Simulation summary

Ba4ZrN4 in P-1, (-113) surface, ending in BaN over Ba2ZrN2, BaN and BaN by r²SCAN -> outward relaxation of surface Ba atoms relative to the slab center -0.26 Å, outward relaxation of surface N atoms relative to the slab center -0.59 Å
Y-Pd-In compound Y$_{2}$Pd$_{2}$In in #127, (100)-oriented surface, terminated by half a plane of In, with Pd beneath by r²SCAN -> outward relaxation of surface In atoms relative to the slab center -0.28 Å
CaMg$_{2}$Sb$_{2}$ (calcium magnesium antimonide) in #164, (10$\bar{1}$2)-oriented surface, Sb-terminated, with Mg beneath by r2SCAN+rVV10 -> outward relaxation of surface Sb atoms relative to the slab center 0.05 Å
Bi$_{10}$Te$_{3}$ (bismuth telluride) in #166, (10$\bar{1}$1)-oriented surface, Bi-terminated, with Te, Bi, Bi, Bi, Bi, Te, Bi, Bi and Bi beneath by r2SCAN+rVV10 -> outward relaxation of surface Bi atoms relative to the slab center -0.13 Å
Zr$_{3}$TiN$_{4}$ (zirconium titanium nitride) in #221, (110)-oriented surface, terminated by half a plane of Zr$_{2}$N$_{2}$, with ZrTiN$_{2}$ beneath by r²SCAN -> outward relaxation of surface Zr atoms relative to the slab center -0.21 Å, outward relaxation of surface N atoms relative to the slab center -0.13 Å
ScRhAs (scandium rhodium arsenide) in #189, (10$\bar{1}$0)-oriented surface, Sc-terminated, with As beneath by r²SCAN -> outward relaxation of surface Sc atoms relative to the slab center -0.15 Å
Sr2MgWO6 in I4/m, (100) surface, ending in O over O by r²SCAN -> outward relaxation of surface O atoms relative to the slab center -0.19 Å
SrHg3 in P63/mmc, (10-10) surface, ending in 2 Hg over Hg by r²SCAN -> outward relaxation of surface Hg atoms relative to the slab center -0.03 Å